At the PET-OMat-S (machine-learned potential) level, tetragonal MgBeHg2Te4 (magnesium beryllium mercury telluride) (space group I-42m) shows a ΔEf of -0.37 eV per atom. According to PBEsol, BaAlGaB2O7 (space group R3) has an orientationally averaged electronic relative permittivity εr,∞ of 2.629, a directionally averaged long-wavelength refractive index of 1.621 and a birefringence Δn (ne − no) of -0.072.